r²SCAN+rVV10 predicts that PaNd2Cs2Se6 (C2/m) has a total moment (4f moments not included) of 1 μB per formula unit and a magnetization excluding 4f moments of 0.029 T.
r²SCAN+U predicts that TmCuB5O10 (Ibam) has a total moment (4f moments not included) of 1 μB per formula unit and a magnetization excluding 4f moments of 0.071 T.
r²SCAN predicts that CrTm2S4 (Pca21) has a total moment (4f moments not included) of 0.00 μB per formula unit.
r²SCAN+rVV10 predicts that UNdH2Br4 (P-6m2) has a total moment (4f moments not included) of 0.00 μB per formula unit.